Simulation summary

According to r²SCAN, PdAg₆F₁₂ (R3̄) has a mean on site force constant (Ag) of 104 N/m, a mean on site force constant (Pd) of 639 N/m and a mean on site force constant (F) of 77 N/m.
According to r²SCAN+rVV10, AuAgSe (P2₁) has a mean on site force constant (Ag) of 68 N/m, a mean on site force constant (Au) of 116 N/m and a mean on site force constant (Se) of 119 N/m.